{"formula": "cubic SrTiO3(110)/double perovskite Ca3WO6(010)", "xc": "r²SCAN+rVV10", "work of separation [J/m²]": 2.56, "shortest distance across [Å]": 1.85, "interface dipole [eV]": 0.27}
{"formula": "hexagonal MnAs(10-11)/fcc Cu(110), lattice match 3", "xc": "r²SCAN+rVV10", "work of separation [J/m²]": 2.23, "shortest distance across [Å]": 2.36, "contact potential [eV]": -1.08}
{"formula": "tetragonal Ni3P(101)/hexagonal V2AlC(0001)", "xc": "r²SCAN+rVV10", "work of separation [J/m²]": 4.84, "shortest distance across [Å]": 2.33, "contact potential [eV]": -0.0247}
{"formula": "Fd-3m MgAl2O4(110) on Fm-3m Li2Te(110)", "xc": "r²SCAN+rVV10", "work of separation [J/m²]": 0.821, "shortest distance across [Å]": 1.83, "interface dipole [eV]": 0.183}
{"formula": "orthorhombic MgTe2O5(110)/loellingite FeAs2(010)", "xc": "r²SCAN+rVV10", "work of separation [J/m²]": 0.72, "shortest distance across [Å]": 2.02, "interface dipole [eV]": 0.14}
{"formula": "tetragonal HfO2(100)/cubic ZnS(100)", "xc": "r²SCAN+rVV10", "work of separation [J/m²]": 1.16, "shortest distance across [Å]": 1.96, "interface dipole [eV]": -0.89}
{"formula": "tetragonal TiH2(101)/fcc Au(100)", "xc": "r²SCAN+rVV10", "work of separation [J/m²]": 2.24, "shortest distance across [Å]": 2.42, "contact potential [eV]": -1.03}
{"formula": "trigonal SrMg2Sb2(10-11)/pyrochlore La2Zr2O7(110)", "xc": "r²SCAN+rVV10", "work of separation [J/m²]": 0.624, "shortest distance across [Å]": 1.98, "interface dipole [eV]": 0.896}